Simulation summary

orthorhombic Mo<sub>2</sub>Ir [Cmcm, #63] by r²SCAN+rVV10 -> net magnetic moment 0.0 μB per atom
cubic LiPtBi [F-43m, #216] by r²SCAN+rVV10 -> net magnetic moment 0.0 μB per atom
Sn<sub>4</sub>SeS<sub>7</sub>, 2D sheet by rVV10 -> hole mass (harmonic mean over directions) 0.519 m_e
Ta3Mn3C [P4mm] by DFT-r2SCAN -> density 11.95 g/cm³, energy above competing phases 189 meV/atom, cohesive energy 6.03 eV/atom, states at Fermi level 0.62 per eV per atom
orthorhombic KClO<sub>4</sub> [Fmm2, #42] by DFT-PBE -> density 2.06 g/cm³, energy above competing phases 32 meV/atom, cohesive energy 3.10 eV/atom [lab value: KClO4 (orthorhombic, Pnma): density = 2.524 g/cm³ (284 K, listed as specific gravity)]
orthorhombic MnCo<sub>2</sub>C [Cmcm, #63] by DFT-r2SCAN -> density 7.28 g/cm³, cohesive energy 4.85 eV/atom, states at Fermi level 0.43 per eV per atom
Be-doped 4H-SiC (N_Be = 10^18 cm⁻³, T<sub>growth</sub> = 1900 °C, anion share = 1) by VASP (PBEsol) -> acceptor level 0.293 eV, log10 of the compensating charge per cm³ 16.64, log10 of the solubility per cm³ 18.31, supersaturation -0.0772 eV
CuPS [C2221] by DFT-r2SCAN -> volume 17 Å³ per atom
HfSnTe4 [I-4] by DFT-PBEsol -> bulk modulus 15 GPa
antifluorite Rb2S [Fm-3m], -0.8% biaxial strain in the (001) plane by DFT-PBEsol (remark: doubtful) -> hole mass (harmonic mean over directions) 2.389 m_e
tetragonal Li<sub>2</sub>CaGeO<sub>4</sub> [I-42m, #121] by DFT-r2SCAN (remark: without LO-TO splitting) -> highest zone-center phonon frequency 732 cm⁻¹
Tl2Ba2Se3 [R-3m] by r²SCAN+rVV10 -> theoretical band gap 1.9 eV
monoclinic Ga<sub>2</sub>AlNAs<sub>2</sub> [Pm, #6], neutral Al vacancy defect (next to 4 As), 24-site supercell, all Δμ = 0 relative to the elemental phases by DFT-r2SCAN -> formation energy 2.9 eV
orthorhombic LiAgSe [Fddd, #70] by DFT-HSE06 -> theoretical least direct gap 1.35 eV
rhombohedral CoSn(BO<sub>3</sub>)<sub>2</sub> [R-3, #148], double counting: following, kelvin: 600 by PBEsol+DMFT at 600 K, paramagnetic -> gap of the paramagnet by DMFT 4.1 eV, paramagnet's largest lasting local moment along one axis by DMFT 2.9 μB, largest instantaneous local moment along one axis by DMFT 2.91 μB
hexagonal Cs<sub>3</sub>Na<sub>2</sub>GeAs<sub>3</sub> [P-62m, #189] by r²SCAN+rVV10 -> formation energy -0.5 eV per atom